Computed values

| compound | symmetry | method | E_f [eV per atom] | experimental value |
|---|---|---|---|---|
| CuBr2·4H2O | P21/c, No. 14 | r²SCAN+rVV10 | -0.9 | CuBr2(H2O)4 (phase not stated): formation enthalpy -317 kcal/mol (single crystal, 298 K) |
| MnFe2Cd | P4/mmm, No. 123 | GGA-PBEsol | 0.4 | - |